With Boltzmann equation in the hybrid HSE06, with Th's mass set to 45, we obtain for Ba2Cu2ThS5 in C2/m (temperature: 300, grain: 50, mass of: Th, mass: 45.0) an average lattice thermal conductivity at 300 K for a grain size of 50 nm (BTE, HSE06, atomic mass of one element changed) of 1.16 W/(m·K).